Calculations on Au3Pt2Ca [P6/mmm, #191] with r²SCAN yield an energy above hull of 79 meV/atom, a cohesive energy of 4.39 eV/atom, a states at Fermi level of 0.31 per eV per atom, an unenhanced Sommerfeld coefficient of 4.44 mJ/(mol K²), a density of 14.41 g/cm³ and a formation energy with spin-orbit coupling of -0.436 eV/atom.

Calculations on Ru4Cr [I4/m, #87] with PBEsol+DMFT yield an electronic heat capacity coefficient γ of 19.325 mJ/(mol K²).

With PBEsol+DMFT, we obtain for GaIrRuCa2Si [Pmm2, #25] an electronic heat capacity coefficient γ of 3.786 mJ/(mol K²).

Calculations on Ru3NbTa4 [P4/mmm, #123] with r²SCAN yield an energy above hull of 8 meV/atom, a cohesive energy of 7.52 eV/atom, a states at Fermi level of 0.52 per eV per atom, an unenhanced Sommerfeld coefficient of 9.84 mJ/(mol K²), a density of 14.41 g/cm³ and a formation energy with spin-orbit coupling of -0.383 eV/atom.

Calculations on CuNi3Mg4 [P4/mmm, #123] with r²SCAN yield an energy above hull of 64 meV/atom, a cohesive energy of 3.16 eV/atom, a states at Fermi level of 0.42 per eV per atom, an unenhanced Sommerfeld coefficient of 7.92 mJ/(mol K²) and a density of 4.96 g/cm³.

Calculations on a (11-20) surface slab of Fe2LaSi (about 8 Å thick (on the ordered crystal's own axes)) with PBEsol+DMFT yield an electronic heat capacity coefficient γ of 46.08 mJ/(mol K²).

With r2SCAN+rVV10, we obtain for Pt2PdBa6 [P-31m, #162] an energy above hull of 4 meV/atom, a cohesive energy of 3.92 eV/atom, a states at Fermi level of 0.46 per eV per atom, an unenhanced Sommerfeld coefficient of 9.81 mJ/(mol K²), a density of 5.45 g/cm³ and a formation energy with spin-orbit coupling of -0.549 eV/atom.

With PBEsol+DMFT, we obtain for TiCrRu5Ir [Amm2] an electronic heat capacity coefficient γ of 22.160 mJ/(mol K²).

With r²SCAN, we obtain for Y2ScAgC [P4/mmm] an energy above hull of 62 meV/atom, a cohesive energy of 4.92 eV/atom, a states at Fermi level of 0.69 per eV per atom, an unenhanced Sommerfeld coefficient of 8.10 mJ/(mol K²) and a density of 5.24 g/cm³.

With r²SCAN, we obtain for VTiCu6Se8 [P-4m2, #115] an energy above hull of 0.0 meV/atom, a cohesive energy of 3.92 eV/atom, a states at Fermi level of 0.57 per eV per atom, an unenhanced Sommerfeld coefficient of 21.6 mJ/(mol K²) and a density of 5.21 g/cm³.

Calculations on Ni5AgCo2 [P2, #3] with PBEsol+DMFT yield an electronic heat capacity coefficient γ of 213.20 mJ/(mol K²).

Calculations on PdRh2Y3 [P4/mmm, #123] with r²SCAN yield an energy above hull of 9 meV/atom, a cohesive energy of 5.44 eV/atom, a states at Fermi level of 0.55 per eV per atom, an unenhanced Sommerfeld coefficient of 7.80 mJ/(mol K²) and a density of 7.85 g/cm³.

With r²SCAN, we obtain for MnCr2GeN [I4/mcm, #140] an energy above hull of 88 meV/atom, a cohesive energy of 4.10 eV/atom, a states at Fermi level of 0.52 per eV per atom, an unenhanced Sommerfeld coefficient of 6.15 mJ/(mol K²) and a density of 6.81 g/cm³.

Calculations on V2GdK3O8 [P21/m, #11] with r²SCAN yield a vibrational entropy (50 K) of 38 J/(mol K), a vibrational entropy (100 K) of 118 J/(mol K), a vibrational entropy (200 K) of 255 J/(mol K), a vibrational entropy (298 K) of 357 J/(mol K), a vibrational entropy (600 K) of 568 J/(mol K) and a vibrational entropy (1000 K) of 738 J/(mol K).

With r²SCAN, we obtain for Fe5Ni3 [Cmmm] an energy above hull of 37 meV/atom, a cohesive energy of 4.71 eV/atom, a states at Fermi level of 0.65 per eV per atom, an unenhanced Sommerfeld coefficient of 12.32 mJ/(mol K²) and a density of 8.26 g/cm³.

With r²SCAN, we obtain for Ca2NiCu4Ga3 [P-4m2] an energy above hull of 97 meV/atom, a cohesive energy of 3.54 eV/atom, a states at Fermi level of 0.47 per eV per atom, an unenhanced Sommerfeld coefficient of 11.0 mJ/(mol K²) and a density of 5.96 g/cm³.

With PBEsol+DMFT, we obtain for the (110) face of Al3Rh2Fe [P4/mmm, #123] (8.3 Å film) an electronic heat capacity coefficient γ of 30.858 mJ/(mol K²).

With PBEsol+DMFT, we obtain for the (100) face of AuV2S4 [Imm2, #44] (4.7 Å film) an electronic heat capacity coefficient γ of 17.563 mJ/(mol K²).

Calculations on FeV2O6 [C2/m] with r2SCAN+U yield a vibrational entropy (50 K) of 9.0 J/(mol K), a vibrational entropy (100 K) of 37.8 J/(mol K), a vibrational entropy (200 K) of 106.2 J/(mol K), a vibrational entropy (298 K) of 164.7 J/(mol K), a vibrational entropy (600 K) of 295.2 J/(mol K) and a vibrational entropy (1000 K) of 403.2 J/(mol K). Experiment gives FeV2O6 (phase not stated) a standard entropy of 197 J/(mol K) (298 K).

Calculations on PdCo3Pt [Imm2, #44] with PBEsol+DMFT yield an electronic heat capacity coefficient γ of 112.80 mJ/(mol K²).

With r2SCAN+U, we obtain for Tl2Pu2Cl7 [Cmmm] an energy above hull of 36 meV/atom, a states at Fermi level of 0.71 per eV per atom, an unenhanced Sommerfeld coefficient of 18.4 mJ/(mol K²), a density of 5.60 g/cm³ and a states at Fermi level with spin-orbit coupling of 0.81 per eV per atom.

Calculations on IrNiLa4 [C2/m, #12] with r²SCAN yield an energy above hull of 35 meV/atom, a cohesive energy of 5.00 eV/atom, a states at Fermi level of 0.89 per eV per atom, an unenhanced Sommerfeld coefficient of 12.60 mJ/(mol K²), a density of 6.93 g/cm³ and a formation energy with spin-orbit coupling of -0.405 eV/atom.

With r²SCAN, we obtain for ordered Hf0.5Zr0.5Si [Amm2, #38] an energy above hull of 3 meV/atom, a cohesive energy of 6.26 eV/atom, a states at Fermi level of 0.23 per eV per atom, an unenhanced Sommerfeld coefficient of 1.08 mJ/(mol K²), a density of 7.85 g/cm³ and a formation energy with spin-orbit coupling of -0.917 eV/atom.

With PBEsol+DMFT, we obtain for V2CSi [Pmn21] an electronic heat capacity coefficient γ of 5.924 mJ/(mol K²).